Formula & Symmetry & Theory & Result \\
\hline
tetragonal Ba$_{2}$Sr$_{4}$Sb$_{3}$O$_{2}$ & I4/mmm & r2SCAN+rVV10 & ΔE$_{hull}$ 90 meV/atom; cohesive energy 4.27 eV/atom; density of states at the Fermi level 0.48 per eV per atom; bare electronic specific heat coefficient γ 12.5 mJ/(mol K²); ρ$_{calc}$ 4.91 g/cm³; energy of formation including the spin-orbit interaction -1.883 eV/atom \\
La2Fe2Si2B & C2/m & r2SCAN & ΔE$_{hull}$ 101 meV/atom; cohesive energy 5.14 eV/atom; density of states at the Fermi level 0.37 per eV per atom; bare electronic specific heat coefficient γ 6.09 mJ/(mol K²); ρ$_{calc}$ 5.82 g/cm³ \\
cubic Li$_{6}$AgBr$_{8}$ & Fm$\bar{3}$m & r2SCAN & ΔE$_{hull}$ 21 meV/atom; cohesive energy 2.97 eV/atom; density of states at the Fermi level 0.27 per eV per atom; bare electronic specific heat coefficient γ 9.8 mJ/(mol K²); ρ$_{calc}$ 3.95 g/cm³ \\
tetragonal Al$_{8}$Ge & I4/mmm & r2SCAN & ΔE$_{hull}$ 68 meV/atom; cohesive energy 3.56 eV/atom; density of states at the Fermi level 0.37 per eV per atom; bare electronic specific heat coefficient γ 7.74 mJ/(mol K²); ρ$_{calc}$ 3.30 g/cm³ \\
tetragonal DyFeSi & P4/nmm & r2SCAN & ΔE$_{hull}$ 49 meV/atom; density of states at the Fermi level 0.81 per eV per atom; bare electronic specific heat coefficient γ 5.73 mJ/(mol K²); ρ$_{calc}$ 7.58 g/cm³; total magnetic moment μ$_{tot}$ excluding 4f electrons 0.00 μB per formula unit \\
rhombohedral Ca$_{3}$Pt$_{8}$Ga & R3m & r2SCAN & ΔE$_{hull}$ 64 meV/atom; cohesive energy 5.39 eV/atom; density of states at the Fermi level 0.43 per eV per atom; bare electronic specific heat coefficient γ 12.1 mJ/(mol K²); ρ$_{calc}$ 13.15 g/cm³; energy of formation including the spin-orbit interaction -0.820 eV/atom \\
monoclinic AuZnSb$_{2}$ & Cm & r2SCAN & ΔE$_{hull}$ 116 meV/atom; cohesive energy 2.50 eV/atom; density of states at the Fermi level 0.36 per eV per atom; bare electronic specific heat coefficient γ 3.36 mJ/(mol K²); ρ$_{calc}$ 8.98 g/cm³; energy of formation including the spin-orbit interaction -0.002 eV/atom \\
orthorhombic Ca$_{2}$AgAu$_{2}$Zn & Ibam & r2SCAN & ΔE$_{hull}$ 36 meV/atom; cohesive energy 3.14 eV/atom; density of states at the Fermi level 0.49 per eV per atom; bare electronic specific heat coefficient γ 6.90 mJ/(mol K²); ρ$_{calc}$ 8.05 g/cm³; energy of formation including the spin-orbit interaction -0.592 eV/atom \\